Calculations on Sc5Ge3 [P63/mcm] with r2SCAN0 yield a cell volume V of 319.5 Å³ and a number of atoms in the cell of 16.

Calculations on TaWMoRh [P4mm] with optB88-vdW yield a cell volume V (Z = 1) of 64.29 Å³.

Calculations on Ba2Cu6In [P-3m1] with PET-OMat-S (machine-learned potential) yield a cell volume V (9 atoms) of 187.7 Å³ and a volume per atom of 20.86 Å³.

Calculations on Zn10Ni3O16 [C2/m] with r2SCAN+U yield a cell volume V of 1169 Å³ and a number of formula units Z of 4.

Calculations on CsCl-type LaMg with PET-OMAD-S (machine-learned potential) yield a cell volume V (2 atoms) of 60.08 Å³.

With r2SCAN+U+rVV10, we obtain for Tl4CrI6 [P4/mnc] a cell volume V of 790.9 Å³ and a number of formula units Z of 2.

With HSE, we obtain for Ag2Se [Fm-3m] a cell volume V (Z = 4) of 265.0 Å³.

With GGA-PBE, we obtain for Ga3B2As4Sb [R3m] a cell volume V (hexagonal axes, Z = 3) of 624.4 Å³ and a volume per atom of 20.81 Å³.

With GGA-PBEsol, we obtain for CrB-type NbB a cell volume V of 89.76 Å³, a number of atoms in the cell of 8 and a volume per atom of 11.22 Å³.

With TPSS, we obtain for CsCdSb [P63mc] a cell volume V of 276.7 Å³, a number of atoms in the cell of 6 and a volume per atom of 46.12 Å³.

Calculations on Sc3In2N5 [Immm] with GGA-PBEsol yield a cell volume V of 235.1 Å³ and a number of formula units Z of 2.

With PET-OMat-S (machine-learned potential), we obtain for LiIn2H6 [P321] a cell volume V (9 atoms) of 107.9 Å³.

Calculations on BiGaO3 [Pcca] with r²SCAN yield a cell volume V of 278.4 Å³ and a number of atoms in the cell of 20.

Calculations on K2VF6 [C2/m] with r2SCAN+U yield a cell volume V (18 atoms) of 255.1 Å³.

With SevenNet-0 (machine-learned potential), we obtain for Cu2STe [I-42d] (remark: doubtful: it relaxed to a cell whose proportions differ from the given one's by over 8%) a cell volume V of 338.8 Å³ and a number of formula units Z of 4.

With PET-OMat-S+D3(BJ) (machine-learned potential), we obtain for Bi4Se5Te [C2/m] a cell volume V of 585.2 Å³ and a number of formula units Z of 2.